Simulation summary

When O6Rb2TeTi [R3] (300 K) is calculated with r²SCAN, the phonon thermal conductivity along the a axis is 3.8 W/(m K), the lattice thermal conductivity along [010] is 3.8 W/(m K) and the LTC along the c-axis is 1.7 W/(m K).
When AuOF [R-3] (at 300 K) is calculated with r²SCAN, the phonon thermal conductivity along the a axis is 3.1 W/(m K), the lattice thermal conductivity along [010] is 3.1 W/(m K) and the LTC along the c-axis is 2.7 W/(m K).
When As3Cd2PSn2 [C2] (600 K) is calculated with r2SCAN+rVV10, the phonon thermal conductivity along the a axis is 3.7 W/(m K), the lattice thermal conductivity along [010] is 3.5 W/(m K) and the LTC along the c-axis is 3.4 W/(m K).
We ran r²SCAN on BeZnGe2As4 [I-4] (at 600 K) and found that its κ_ph is 13 W/(m K), its lattice contribution to thermal conductivity in the isotopically pure limit is 13 W/(m K), its phonon thermal conductivity κ_ph in grains of size 100 nm is 5.9 W/(m K), its lattice component of thermal diffusivity is 6.7 mm²/s, its volumetric specific heat at constant volume is 1.90 MJ/(m³ K) and its heat-capacity-weighted phonon–phonon linewidth in per cent of frequency is 1.3.
We ran r²SCAN on MoO3 [R3c] (600 K) and found that its phonon thermal conductivity along the a axis is 2.9 W/(m K), its lattice thermal conductivity along [010] is 2.9 W/(m K) and its LTC along the c-axis is 2.9 W/(m K).
When Ni2FeSbO6 [R3] (at 600 K) is calculated with r2SCAN+U, the κ_ph is 6.3 W/(m K), the lattice contribution to thermal conductivity in the isotopically pure limit is 6.3 W/(m K), the phonon thermal conductivity κ_ph in grains of size 100 nm is 4.4 W/(m K), the lattice component of thermal diffusivity is 1.7 mm²/s, the volumetric specific heat at constant volume is 3.66 MJ/(m³ K) and the heat-capacity-weighted phonon–phonon linewidth in per cent of frequency is 3.0.
When MnNa6S4 [P63mc] (300 K) is calculated with r²SCAN, the phonon thermal conductivity along the a axis is 1.4 W/(m K), the lattice thermal conductivity along [010] is 1.4 W/(m K) and the LTC along the c-axis is 1.6 W/(m K).
When Ba6SSe3Te2 [C2/m] (600 K) is calculated with r2SCAN+rVV10, the κ_ph is 1.5 W/(m K), the lattice contribution to thermal conductivity in the isotopically pure limit is 1.5 W/(m K), the phonon thermal conductivity κ_ph in grains of size 100 nm is 1.2 W/(m K), the lattice component of thermal diffusivity is 1.4 mm²/s, the volumetric specific heat at constant volume is 1.09 MJ/(m³ K) and the heat-capacity-weighted phonon–phonon linewidth in per cent of frequency is 4.9.
When MnO8Pd3 [R-3m] (300 K) is calculated with r²SCAN, the κ_ph is 69 W/(m K), the lattice contribution to thermal conductivity in the isotopically pure limit is 76 W/(m K), the phonon thermal conductivity κ_ph in grains of size 100 nm is 25 W/(m K), the lattice component of thermal diffusivity is 29 mm²/s, the volumetric specific heat at constant volume is 2.34 MJ/(m³ K) and the heat-capacity-weighted phonon–phonon linewidth in per cent of frequency is 0.24.
We ran r2SCAN+rVV10 on Cs2Ba2US6 [C2/m] (at 300 K) and found that its κ_ph is 1.2 W/(m K), its lattice contribution to thermal conductivity in the isotopically pure limit is 1.2 W/(m K), its phonon thermal conductivity κ_ph in grains of size 100 nm is 0.96 W/(m K), its lattice component of thermal diffusivity is 1.1 mm²/s, its volumetric specific heat at constant volume is 1.09 MJ/(m³ K) and its heat-capacity-weighted phonon–phonon linewidth in per cent of frequency is 2.6.
When Ga2In6O8Pd [Fm-3m] (300 K) is calculated with r²SCAN, the κ_ph is 12 W/(m K), the lattice contribution to thermal conductivity in the isotopically pure limit is 12 W/(m K), the phonon thermal conductivity κ_ph in grains of size 100 nm is 5.4 W/(m K), the lattice component of thermal diffusivity is 5.1 mm²/s, the volumetric specific heat at constant volume is 2.35 MJ/(m³ K) and the heat-capacity-weighted phonon–phonon linewidth in per cent of frequency is 2.1.
When GeTeSe [C2/m] (at 300 K) is calculated with r2SCAN+rVV10, the κ_ph is 2.3 W/(m K), the lattice contribution to thermal conductivity in the isotopically pure limit is 2.3 W/(m K), the phonon thermal conductivity κ_ph in grains of size 100 nm is 2.0 W/(m K), the lattice component of thermal diffusivity is 1.7 mm²/s, the volumetric specific heat at constant volume is 1.37 MJ/(m³ K) and the heat-capacity-weighted phonon–phonon linewidth in per cent of frequency is 2.7.
When Nd2MgSnO6 [P21/c] (at 300 K) is calculated with r²SCAN, the phonon thermal conductivity along the a axis is 5.3 W/(m K), the lattice thermal conductivity along [010] is 4.6 W/(m K) and the LTC along the c-axis is 5.2 W/(m K).
We ran r²SCAN on Mn11Pd21 [P4/mmm] (at 300 K) (remark: metallic, and in good metals electrons carry most of the heat; the lattice part leaves out scattering by electrons, so may be too high) and found that its phonon thermal conductivity along the a axis is 3.8 W/(m K), its lattice thermal conductivity along [010] is 3.8 W/(m K) and its LTC along the c-axis is 4.7 W/(m K).
When B6CdHfO18Sr6 [R-3] (600 K) is calculated with r²SCAN, the κ_ph is 1.1 W/(m K), the lattice contribution to thermal conductivity in the isotopically pure limit is 1.1 W/(m K), the phonon thermal conductivity κ_ph in grains of size 100 nm is 1.0 W/(m K), the lattice component of thermal diffusivity is 0.37 mm²/s, the volumetric specific heat at constant volume is 2.86 MJ/(m³ K) and the heat-capacity-weighted phonon–phonon linewidth in per cent of frequency is 7.9.
When MnO3V-I (600 K) is calculated with r2SCAN+U, the phonon thermal conductivity along the a axis is 4.4 W/(m K), the lattice thermal conductivity along [010] is 4.3 W/(m K) and the LTC along the c-axis is 3.8 W/(m K).
We ran r²SCAN on GeIn4S3 [I4/mmm] (300 K) (remark: metallic, and in good metals electrons carry most of the heat; the lattice part leaves out scattering by electrons, so may be too high) and found that its phonon thermal conductivity along the a axis is 1.9 W/(m K), its lattice thermal conductivity along [010] is 1.9 W/(m K) and its LTC along the c-axis is 1.5 W/(m K).
We ran r2SCAN+U on CoCu2O5Si [C2/m] (300 K) and found that its κ_ph is 3.8 W/(m K), its lattice contribution to thermal conductivity in the isotopically pure limit is 3.8 W/(m K), its phonon thermal conductivity κ_ph in grains of size 100 nm is 2.5 W/(m K), its lattice component of thermal diffusivity is 1.4 mm²/s, its volumetric specific heat at constant volume is 2.65 MJ/(m³ K) and its heat-capacity-weighted phonon–phonon linewidth in per cent of frequency is 4.0.
We ran r²SCAN on BaMg2(PO4)2 [R-3] (at 600 K) and found that its phonon thermal conductivity along the a axis is 3.3 W/(m K), its lattice thermal conductivity along [010] is 3.3 W/(m K) and its LTC along the c-axis is 1.4 W/(m K).
When Ga2Se5 [I4/m] (600 K) is calculated with r2SCAN+rVV10, the phonon thermal conductivity along the a axis is 1.4 W/(m K), the lattice thermal conductivity along [010] is 1.4 W/(m K) and the LTC along the c-axis is 2.4 W/(m K).
We ran r²SCAN on In4MgMnS8 [R3m] (600 K) and found that its κ_ph is 2.5 W/(m K), its lattice contribution to thermal conductivity in the isotopically pure limit is 2.5 W/(m K), its phonon thermal conductivity κ_ph in grains of size 100 nm is 1.5 W/(m K), its lattice component of thermal diffusivity is 1.4 mm²/s, its volumetric specific heat at constant volume is 1.81 MJ/(m³ K) and its heat-capacity-weighted phonon–phonon linewidth in per cent of frequency is 5.1.
We ran r2SCAN+rVV10 on α-OSn [P4/nmm] (300 K) and found that its phonon thermal conductivity along the a axis is 12 W/(m K), its lattice thermal conductivity along [010] is 12 W/(m K) and its LTC along the c-axis is 3.6 W/(m K).
When AgIn4MnS8 [R3m] (600 K) is calculated with r²SCAN (remark: metallic, and in good metals electrons carry most of the heat; the lattice part leaves out scattering by electrons, so may be too high), the κ_ph is 1.2 W/(m K), the lattice contribution to thermal conductivity in the isotopically pure limit is 1.2 W/(m K), the phonon thermal conductivity κ_ph in grains of size 100 nm is 0.90 W/(m K), the lattice component of thermal diffusivity is 0.64 mm²/s, the volumetric specific heat at constant volume is 1.83 MJ/(m³ K) and the heat-capacity-weighted phonon–phonon linewidth in per cent of frequency is 7.6.
When K2MnS2 [Ibam] (300 K) is calculated with r2SCAN+rVV10, the phonon thermal conductivity along the a axis is 1.8 W/(m K), the lattice thermal conductivity along [010] is 1.2 W/(m K) and the LTC along the c-axis is 2.9 W/(m K).
We ran r2SCAN+U on PbSb2O6-type MnO6Sb2 (600 K) and found that its κ_ph is 4.9 W/(m K), its lattice contribution to thermal conductivity in the isotopically pure limit is 4.9 W/(m K), its phonon thermal conductivity κ_ph in grains of size 100 nm is 3.8 W/(m K), its lattice component of thermal diffusivity is 1.6 mm²/s, its volumetric specific heat at constant volume is 3.11 MJ/(m³ K) and its heat-capacity-weighted phonon–phonon linewidth in per cent of frequency is 2.7.
We ran r²SCAN on Al2S4Te [I4/m] (600 K) and found that its κ_ph is 3.2 W/(m K), its lattice contribution to thermal conductivity in the isotopically pure limit is 3.2 W/(m K), its phonon thermal conductivity κ_ph in grains of size 100 nm is 2.3 W/(m K), its lattice component of thermal diffusivity is 1.9 mm²/s, its volumetric specific heat at constant volume is 1.67 MJ/(m³ K) and its heat-capacity-weighted phonon–phonon linewidth in per cent of frequency is 4.1.
When CrNbO4 [C2/m] (600 K) is calculated with r2SCAN+U, the phonon thermal conductivity along the a axis is 8.2 W/(m K), the lattice thermal conductivity along [010] is 13 W/(m K) and the LTC along the c-axis is 8.2 W/(m K).
We ran r²SCAN on BaPt2S4 [P21/m] (600 K) and found that its phonon thermal conductivity along the a axis is 1.4 W/(m K), its lattice thermal conductivity along [010] is 2.1 W/(m K) and its LTC along the c-axis is 0.91 W/(m K).
When CuGaSeTe [R3m] (300 K) is calculated with r2SCAN+rVV10 (remark: metallic, and in good metals electrons carry most of the heat; the lattice part leaves out scattering by electrons, so may be too high), the κ_ph is 6.6 W/(m K), the lattice contribution to thermal conductivity in the isotopically pure limit is 6.7 W/(m K), the phonon thermal conductivity κ_ph in grains of size 100 nm is 3.9 W/(m K), the lattice component of thermal diffusivity is 4.1 mm²/s, the volumetric specific heat at constant volume is 1.61 MJ/(m³ K) and the heat-capacity-weighted phonon–phonon linewidth in per cent of frequency is 2.0.
We ran r2SCAN+rVV10 on AgErTe2 [P-421m] (300 K) and found that its κ_ph is 1.2 W/(m K), its lattice contribution to thermal conductivity in the isotopically pure limit is 1.2 W/(m K), its phonon thermal conductivity κ_ph in grains of size 100 nm is 0.88 W/(m K), its lattice component of thermal diffusivity is 0.87 mm²/s, its volumetric specific heat at constant volume is 1.42 MJ/(m³ K) and its heat-capacity-weighted phonon–phonon linewidth in per cent of frequency is 4.8.
When Bi2CuO4 [I4cm] (300 K) is calculated with r²SCAN, the κ_ph is 5.6 W/(m K), the lattice contribution to thermal conductivity in the isotopically pure limit is 5.7 W/(m K), the phonon thermal conductivity κ_ph in grains of size 100 nm is 3.9 W/(m K), the lattice component of thermal diffusivity is 2.6 mm²/s, the volumetric specific heat at constant volume is 2.19 MJ/(m³ K) and the heat-capacity-weighted phonon–phonon linewidth in per cent of frequency is 2.4.
When AlCr3Se8Zn2 [R-3m] (600 K) is calculated with r²SCAN, the phonon thermal conductivity along the a axis is 5.5 W/(m K), the lattice thermal conductivity along [010] is 5.5 W/(m K) and the LTC along the c-axis is 5.3 W/(m K).